First-principles data

r²SCAN gives a random alloy of Y0.208Sc1.792O3 (space group Ia-3) a mean nearest-neighbor Y–O bond distance of 2.23 Å and a mean nearest-neighbor Sc–O bond distance of 2.13 Å.
r2SCAN+rVV10 gives a statistically disordered mixed crystal of Zn$_{0.114}$Mg$_{0.886}$Te (space group P6$_3$mc) a mean nearest-neighbor Mg–Te bond distance of 2.79 Å and a mean nearest-neighbor Zn–Te bond distance of 2.66 Å.
r2SCAN+rVV10 predicts that a random alloy of Cd0.636Zn0.364Se (space group P63mc) has a mean nearest-neighbor Cd–Se bond distance of 2.63 Å and a mean nearest-neighbor Zn–Se bond distance of 2.46 Å.
r²SCAN gives a statistically disordered mixed crystal of Bi$_{0.25}$Gd$_{0.75}$VO$_4$ (space group I4$_1$/amd) a mean nearest-neighbor Gd–O bond distance of 2.41 Å and a mean nearest-neighbor Bi–O bond distance of 2.44 Å.
r²SCAN predicts that a random alloy of ZrZn0.5V1.5 (space group Fd-3m) has a mean separation between nearest-neighbor zinc atoms of 2.62 Å, a mean nearest-neighbor Zn–V bond distance of 2.67 Å and a mean separation between nearest-neighbor vanadium atoms of 2.59 Å.
r²SCAN gives a statistically disordered mixed crystal of In$_{0.5}$Sc$_{0.5}$NbO$_4$ (space group P2/c) a mean nearest-neighbor Sc–O bond distance of 2.13 Å and a mean nearest-neighbor In–O bond distance of 2.17 Å.
r2SCAN+rVV10 gives a random alloy of SnSe1.259Te0.741 (space group P-3m1) a mean nearest-neighbor Sn–Se bond distance of 2.74 Å and a mean nearest-neighbor Sn–Te bond distance of 2.92 Å.
r2SCAN+rVV10 gives a statistically disordered mixed crystal of Ca$_4$Bi$_{1.467}$As$_{0.533}$O (space group I4/mmm) a mean nearest-neighbor Ca–Bi bond distance of 3.30 Å and a mean nearest-neighbor Ca–As bond distance of 3.19 Å.